At the r²SCAN level, L21 Ag2InY shows a ⟨v_F²⟩^(1/2) of 0.74 ×10⁶ m/s, an Allen–Dynes logarithmically averaged phonon energy of 7.8 meV, a coupling-weighted RMS phonon energy of 11 meV, a λ⟨ω²⟩ of 46 meV², a phonon energy at which the cumulative electron-phonon coupling λ(ω) reaches half its total of 7.3 meV and a high-energy cut-off of the phonon spectrum of 21 meV.
According to PBEsol with spin–orbit coupling, IrSi2Zr2 [P4/mbm] has a ⟨v_F²⟩^(1/2) of 0.24 ×10⁶ m/s, an Allen–Dynes logarithmically averaged phonon energy of 18 meV, a coupling-weighted RMS phonon energy of 24 meV, a λ⟨ω²⟩ of 210 meV², a phonon energy at which the cumulative electron-phonon coupling λ(ω) reaches half its total of 17 meV and a high-energy cut-off of the phonon spectrum of 58 meV.